We ran r²SCAN+SOC on positive charge carriers (holes) in orthorhombic SrSi₆N₈ [Imm2, #44] and found that its Seebeck coefficient S at T = 300 K and doping concentration 1e+18 cm⁻³ is 677 uV/K, its Seebeck coefficient S at T = 300 K and doping concentration 1e+19 cm⁻³ is 480 uV/K, its Seebeck coefficient S at T = 300 K and doping concentration 1e+20 cm⁻³ is 288 uV/K and its Seebeck coefficient S at T = 300 K and doping concentration 1e+21 cm⁻³ is 126 uV/K.
We ran r²SCAN+SOC on n-type conduction in orthorhombic strontium dialuminate [Pmn2₁, #31] and found that its Seebeck coefficient S at T = 300 K and doping concentration 1e+18 cm⁻³ is -386 uV/K, its Seebeck coefficient S at T = 300 K and doping concentration 1e+19 cm⁻³ is -196 uV/K and its Seebeck coefficient S at T = 300 K and doping concentration 1e+20 cm⁻³ is -60 uV/K.
When n-type conduction in orthorhombic rubidium chromate [Pnma, #62] is calculated with r²SCAN+SOC (remark: The electrons are so heavy that they may hop rather than move in bands, which the calculation assumes), the Seebeck coefficient S at T = 300 K and doping concentration 1e+18 cm⁻³ is -754 uV/K, the Seebeck coefficient S at T = 300 K and doping concentration 1e+19 cm⁻³ is -556 uV/K, the Seebeck coefficient S at T = 300 K and doping concentration 1e+20 cm⁻³ is -359 uV/K and the Seebeck coefficient S at T = 300 K and doping concentration 1e+21 cm⁻³ is -167 uV/K.
When n-type conduction in monoclinic Sr₂Bi₂O₂S₃ [C2/m, #12] is calculated with r²SCAN+SOC, the Seebeck coefficient S at T = 300 K and doping concentration 1e+18 cm⁻³ is -540 uV/K, the Seebeck coefficient S at T = 300 K and doping concentration 1e+19 cm⁻³ is -345 uV/K, the Seebeck coefficient S at T = 300 K and doping concentration 1e+20 cm⁻³ is -173 uV/K and the Seebeck coefficient S at T = 300 K and doping concentration 1e+21 cm⁻³ is -36 uV/K.
When positive charge carriers (holes) in monoclinic BiTeS [C2/m, #12] is calculated with HSE06+SOC, the Seebeck coefficient S at T = 300 K and doping concentration 1e+18 cm⁻³ is -53 uV/K, the Seebeck coefficient S at T = 300 K and doping concentration 1e+19 cm⁻³ is -40 uV/K, the Seebeck coefficient S at T = 300 K and doping concentration 1e+20 cm⁻³ is 46 uV/K and the Seebeck coefficient S at T = 300 K and doping concentration 1e+21 cm⁻³ is 18 uV/K.
We ran HSE06+SOC on positive charge carriers (holes) in monoclinic Ga(SO₄)F [C2/c, #15] and found that its Seebeck coefficient S at T = 300 K and doping concentration 1e+18 cm⁻³ is 620 uV/K, its Seebeck coefficient S at T = 300 K and doping concentration 1e+19 cm⁻³ is 422 uV/K, its Seebeck coefficient S at T = 300 K and doping concentration 1e+20 cm⁻³ is 231 uV/K and its Seebeck coefficient S at T = 300 K and doping concentration 1e+21 cm⁻³ is 86 uV/K.
When n-type conduction in hexagonal barium magnesium orthosilicate [P6₃, #173] is calculated with r²SCAN+SOC, the Seebeck coefficient S at T = 300 K and doping concentration 1e+18 cm⁻³ is -395 uV/K, the Seebeck coefficient S at T = 300 K and doping concentration 1e+19 cm⁻³ is -207 uV/K and the Seebeck coefficient S at T = 300 K and doping concentration 1e+20 cm⁻³ is -71 uV/K.
When positive charge carriers (holes) in monoclinic Bi₂Te₂Se [P2₁/m, #11] is calculated with HSE06+SOC, the Seebeck coefficient S at T = 300 K and doping concentration 1e+19 cm⁻³ is 367 uV/K, the Seebeck coefficient S at T = 300 K and doping concentration 1e+20 cm⁻³ is 212 uV/K and the Seebeck coefficient S at T = 300 K and doping concentration 1e+21 cm⁻³ is 47 uV/K.
When electrons in Cs2In3 [I4/mmm] is calculated with r²SCAN+SOC (remark: The undoped crystal's own electrons and holes change the coefficient by 10 μV/K or more up to 10¹⁹ per cm³ at 300 K, up to 10¹⁹ at 600 K and up to 10²⁰ at 900 K, and the second set's often at heavier doping and lower temperature too. Those values hang on the overlap, and on giving electrons and holes the same relaxation time. r2SCAN can close a real gap. HSE06 gives these bands a gap of 0.16 eV), the Seebeck coefficient S at T = 300 K and doping concentration 1e+18 cm⁻³ is -86 uV/K, the Seebeck coefficient S at T = 300 K and doping concentration 1e+19 cm⁻³ is -91 uV/K and the Seebeck coefficient S at T = 300 K and doping concentration 1e+20 cm⁻³ is -39 uV/K.
We ran HSE06+SOC on positive charge carriers (holes) in beta-bismuth trifluoride and found that its Seebeck coefficient S at T = 300 K and doping concentration 1e+18 cm⁻³ is 731 uV/K, its Seebeck coefficient S at T = 300 K and doping concentration 1e+19 cm⁻³ is 532 uV/K, its Seebeck coefficient S at T = 300 K and doping concentration 1e+20 cm⁻³ is 334 uV/K and its Seebeck coefficient S at T = 300 K and doping concentration 1e+21 cm⁻³ is 138 uV/K.
When holes in rock-salt TiC [Fm-3m] is calculated with r²SCAN+SOC (remark: The undoped crystal's own electrons and holes change the coefficient by 10 μV/K or more up to 10²¹ per cm³ at 300 K, up to 10²¹ at 600 K and up to 10²¹ at 900 K, and the second set's often at heavier doping and lower temperature too. Those values, of which some even have their sign reversed, hang on the overlap, and on giving electrons and holes the same relaxation time. r2SCAN can close a real gap. HSE06 gives these bands no gap), the Seebeck coefficient S at T = 300 K and doping concentration 1e+18 cm⁻³ is -5 uV/K, the Seebeck coefficient S at T = 300 K and doping concentration 1e+19 cm⁻³ is -5 uV/K, the Seebeck coefficient S at T = 300 K and doping concentration 1e+20 cm⁻³ is -5 uV/K and the Seebeck coefficient S at T = 300 K and doping concentration 1e+21 cm⁻³ is -5 uV/K.
When positive charge carriers (holes) in trigonal Ba₃Ge₆O₉N₄ [P3, #143] is calculated with HSE06+SOC (remark: The holes are so heavy that they may hop rather than move in bands, which the calculation assumes), the Seebeck coefficient S at T = 300 K and doping concentration 1e+18 cm⁻³ is 767 uV/K, the Seebeck coefficient S at T = 300 K and doping concentration 1e+19 cm⁻³ is 568 uV/K, the Seebeck coefficient S at T = 300 K and doping concentration 1e+20 cm⁻³ is 369 uV/K and the Seebeck coefficient S at T = 300 K and doping concentration 1e+21 cm⁻³ is 166 uV/K.
We ran HSE06+SOC on n-type conduction in trigonal HgGeSe [P3m1, #156] and found that its Seebeck coefficient S at T = 300 K and doping concentration 1e+18 cm⁻³ is -363 uV/K, its Seebeck coefficient S at T = 300 K and doping concentration 1e+19 cm⁻³ is -244 uV/K, its Seebeck coefficient S at T = 300 K and doping concentration 1e+20 cm⁻³ is -86 uV/K and its Seebeck coefficient S at T = 300 K and doping concentration 1e+21 cm⁻³ is -27 uV/K.
We ran r²SCAN+SOC on positive charge carriers (holes) in orthorhombic Bi(HSeO₃)(SeO₃) [Cmc2₁, #36] and found that its Seebeck coefficient S at T = 300 K and doping concentration 1e+18 cm⁻³ is 646 uV/K, its Seebeck coefficient S at T = 300 K and doping concentration 1e+19 cm⁻³ is 448 uV/K, its Seebeck coefficient S at T = 300 K and doping concentration 1e+20 cm⁻³ is 255 uV/K and its Seebeck coefficient S at T = 300 K and doping concentration 1e+21 cm⁻³ is 93 uV/K.
We ran r²SCAN+SOC on holes in C6H6AgBF4N4 [Pc] and found that its Seebeck coefficient S at T = 300 K and doping concentration 1e+18 cm⁻³ is 623 uV/K, its Seebeck coefficient S at T = 300 K and doping concentration 1e+19 cm⁻³ is 425 uV/K, its Seebeck coefficient S at T = 300 K and doping concentration 1e+20 cm⁻³ is 228 uV/K and its Seebeck coefficient S at T = 300 K and doping concentration 1e+21 cm⁻³ is 50 uV/K.
When n-type conduction in cubic Tl₂TeCl₆ [Fm3̄m, #225] is calculated with r²SCAN+SOC, the Seebeck coefficient S at T = 300 K and doping concentration 1e+18 cm⁻³ is -560 uV/K, the Seebeck coefficient S at T = 300 K and doping concentration 1e+19 cm⁻³ is -364 uV/K, the Seebeck coefficient S at T = 300 K and doping concentration 1e+20 cm⁻³ is -179 uV/K and the Seebeck coefficient S at T = 300 K and doping concentration 1e+21 cm⁻³ is -57 uV/K.
When positive charge carriers (holes) in rhombohedral Zr₂Ru₃Sb₂ [R3m, #160] is calculated with HSE06+SOC, the Seebeck coefficient S at T = 300 K and doping concentration 1e+18 cm⁻³ is 445 uV/K, the Seebeck coefficient S at T = 300 K and doping concentration 1e+19 cm⁻³ is 254 uV/K, the Seebeck coefficient S at T = 300 K and doping concentration 1e+20 cm⁻³ is 109 uV/K and the Seebeck coefficient S at T = 300 K and doping concentration 1e+21 cm⁻³ is 32 uV/K.
We ran HSE06+SOC on n-type conduction in monoclinic Sr₂TaN₃ [C2/c, #15] and found that its Seebeck coefficient S at T = 300 K and doping concentration 1e+18 cm⁻³ is -642 uV/K, its Seebeck coefficient S at T = 300 K and doping concentration 1e+19 cm⁻³ is -444 uV/K, its Seebeck coefficient S at T = 300 K and doping concentration 1e+20 cm⁻³ is -252 uV/K and its Seebeck coefficient S at T = 300 K and doping concentration 1e+21 cm⁻³ is -82 uV/K.
We ran HSE06+SOC on n-type conduction in monoclinic SrY₂Si₂S₈ [Cc, #9] and found that its Seebeck coefficient S at T = 300 K and doping concentration 1e+18 cm⁻³ is -685 uV/K, its Seebeck coefficient S at T = 300 K and doping concentration 1e+19 cm⁻³ is -487 uV/K, its Seebeck coefficient S at T = 300 K and doping concentration 1e+20 cm⁻³ is -289 uV/K and its Seebeck coefficient S at T = 300 K and doping concentration 1e+21 cm⁻³ is -97 uV/K.
When positive charge carriers (holes) in tetragonal lanthanum silver oxysulfide [P4/nmm, #129] is calculated with HSE06+SOC, the Seebeck coefficient S at T = 300 K and doping concentration 1e+18 cm⁻³ is 540 uV/K, the Seebeck coefficient S at T = 300 K and doping concentration 1e+19 cm⁻³ is 346 uV/K, the Seebeck coefficient S at T = 300 K and doping concentration 1e+20 cm⁻³ is 172 uV/K and the Seebeck coefficient S at T = 300 K and doping concentration 1e+21 cm⁻³ is 51 uV/K.
When n-type conduction in monoclinic AgPtF₅ [C2/c, #15] is calculated with r²SCAN+SOC (remark: The undoped crystal's own electrons and holes change the coefficient by 10 μV/K or more up to 10¹⁹ per cm³ at 600 K and up to 10²⁰ at 900 K, and the second set's often at heavier doping and lower temperature too. Those values hang on the gap, and on giving electrons and holes the same relaxation time. r2SCAN usually makes a gap too narrow. HSE06 gives these bands a gap of 1.82 eV), the Seebeck coefficient S at T = 300 K and doping concentration 1e+18 cm⁻³ is -740 uV/K, the Seebeck coefficient S at T = 300 K and doping concentration 1e+19 cm⁻³ is -542 uV/K, the Seebeck coefficient S at T = 300 K and doping concentration 1e+20 cm⁻³ is -344 uV/K and the Seebeck coefficient S at T = 300 K and doping concentration 1e+21 cm⁻³ is -146 uV/K.
When positive charge carriers (holes) in α-Ga₄GeO₈ is calculated with HSE06+SOC (remark: The holes are so heavy that they may hop rather than move in bands, which the calculation assumes), the Seebeck coefficient S at T = 300 K and doping concentration 1e+18 cm⁻³ is 712 uV/K, the Seebeck coefficient S at T = 300 K and doping concentration 1e+19 cm⁻³ is 514 uV/K, the Seebeck coefficient S at T = 300 K and doping concentration 1e+20 cm⁻³ is 317 uV/K and the Seebeck coefficient S at T = 300 K and doping concentration 1e+21 cm⁻³ is 127 uV/K.
We ran r²SCAN+SOC on positive charge carriers (holes) in monoclinic YCu₂ScTe₄ [P2/m, #10] (remark: The undoped crystal's own electrons and holes change the coefficient by 10 μV/K or more up to 10¹⁸ per cm³ at 300 K, up to 10¹⁹ at 600 K and up to 10²⁰ at 900 K, and the second set's often at heavier doping and lower temperature too. Those values hang on the gap, and on giving electrons and holes the same relaxation time. r2SCAN usually makes a gap too narrow. HSE06 gives these bands a gap of 0.49 eV) and found that its Seebeck coefficient S at T = 300 K and doping concentration 1e+18 cm⁻³ is 262 uV/K, its Seebeck coefficient S at T = 300 K and doping concentration 1e+19 cm⁻³ is 184 uV/K and its Seebeck coefficient S at T = 300 K and doping concentration 1e+20 cm⁻³ is 76 uV/K.
When n-type conduction in cubic Sc₃GaC [Pm3̄m, #221] is calculated with r²SCAN+SOC (remark: The undoped crystal's own electrons and holes change the coefficient by 10 μV/K or more up to 10²⁰ per cm³ at 300 K, up to 10²⁰ at 600 K and up to 10²¹ at 900 K, and the second set's often at heavier doping and lower temperature too. Those values hang on the overlap, and on giving electrons and holes the same relaxation time. r2SCAN can close a real gap. HSE06 gives these bands no gap), the Seebeck coefficient S at T = 300 K and doping concentration 1e+18 cm⁻³ is -34 uV/K, the Seebeck coefficient S at T = 300 K and doping concentration 1e+19 cm⁻³ is -36 uV/K, the Seebeck coefficient S at T = 300 K and doping concentration 1e+20 cm⁻³ is -49 uV/K and the Seebeck coefficient S at T = 300 K and doping concentration 1e+21 cm⁻³ is -43 uV/K.
When n-type conduction in double perovskite La₂MgSnO₆ is calculated with HSE06+SOC, the Seebeck coefficient S at T = 300 K and doping concentration 1e+18 cm⁻³ is -412 uV/K, the Seebeck coefficient S at T = 300 K and doping concentration 1e+19 cm⁻³ is -220 uV/K and the Seebeck coefficient S at T = 300 K and doping concentration 1e+20 cm⁻³ is -80 uV/K.
We ran HSE06+SOC on electrons in AgPt2Se3 [P-3m1] and found that its Seebeck coefficient S at T = 300 K and doping concentration 1e+18 cm⁻³ is -471 uV/K, its Seebeck coefficient S at T = 300 K and doping concentration 1e+19 cm⁻³ is -282 uV/K, its Seebeck coefficient S at T = 300 K and doping concentration 1e+20 cm⁻³ is -130 uV/K and its Seebeck coefficient S at T = 300 K and doping concentration 1e+21 cm⁻³ is -38 uV/K.
When electrons in beta-GaS [P63/mmc] is calculated with r²SCAN+SOC, the Seebeck coefficient S at T = 300 K and doping concentration 1e+18 cm⁻³ is -606 uV/K, the Seebeck coefficient S at T = 300 K and doping concentration 1e+19 cm⁻³ is -408 uV/K, the Seebeck coefficient S at T = 300 K and doping concentration 1e+20 cm⁻³ is -217 uV/K and the Seebeck coefficient S at T = 300 K and doping concentration 1e+21 cm⁻³ is -55 uV/K.